Simulation summary

Task: estimate the HSEsol result for Ta<sub>3</sub>Si (space group I-4).
Answer: unit-cell volume 528.3 Å³ and number of atoms in the cell 32

Task: estimate the LDA result for LaYO2I2 (space group Imma).
Answer: unit-cell volume (24 atoms) 565.9 Å³

Q: What does r²SCAN give for SrGa<sub>2</sub>Al<sub>2</sub> (space group I4/mmm)?
A: The unit-cell volume (Z = 2) is 209.5 Å³.

Q: What does HSE give for Ta<sub>2</sub>W<sub>3</sub>Nb<sub>2</sub> (space group R-3m)?
A: The unit-cell volume (hexagonal axes) is 353.7 Å³ and the number of formula units Z is 3.

Task: estimate the GGA-PBEsol result for Mg5NbO6 (space group C2/m).
Answer: unit-cell volume 235.1 Å³ and number of formula units Z 2

Task: estimate the r²SCAN+rVV10 result for BaIn<sub>2</sub>Te<sub>4</sub> (space group Cccm).
Answer: unit-cell volume (28 atoms) 1057 Å³

Task: estimate the HSE06+D3 result for Li<sub>2</sub>CaGeSe<sub>4</sub> (space group I-42m).
Answer: unit-cell volume 344.3 Å³, number of formula units Z 2 and volume per atom 21.52 Å³

Q: What does PET-OMAD-S+D3(BJ) (machine-learned potential) give for Tl<sub>3</sub>Ga<sub>3</sub>Se<sub>4</sub>Te<sub>2</sub> (space group Cm)?
A: The unit-cell volume is 659.0 Å³, the number of formula units Z is 2 and the volume per atom is 27.46 Å³.

Task: estimate the GGA-PBEsol result for PtNiSi<sub>2</sub> (space group P4mm).
Answer: unit-cell volume (Z = 1) 51.69 Å³

Q: What does r²SCAN give for Ti<sub>2</sub>ReBe (space group P4/mmm)?
A: The unit-cell volume (4 atoms) is 56.36 Å³.

Task: estimate the HSE result for Pb<sub>3</sub>CdS<sub>4</sub> (space group Imm2).
Answer: unit-cell volume 418.0 Å³, number of atoms in the cell 16 and volume per atom 26.13 Å³

Q: What does r²SCAN give for Cu2MnSiSe4 (space group I-42m)?
A: The unit-cell volume (Z = 2) is 346.4 Å³.